Simulation summary

DFT-r2SCAN gives AgUS3 in R-3 a volume of the conventional unit cell (hexagonal axes) of 713.4 Å³ and a number of formula units Z of 6.

MACE-MPA-0 (machine-learned potential) predicts that Na3LiC2O6 in Cm has a unit cell volume of 297.9 Å³ and a number of formula units Z of 2.

SevenNet-0 (machine-learned potential) gives Sr3Ca3Sn10 in C2 a unit-cell volume of 976.2 Å³ and a number of atoms in the cell of 32.

SevenNet-l3i5 (machine-learned potential) predicts that InGa₂Al₂N₅ in R3m, rhombohedral has a volume of the conventional unit cell (hexagonal axes) of 363.2 Å³ and a number of formula units Z of 3.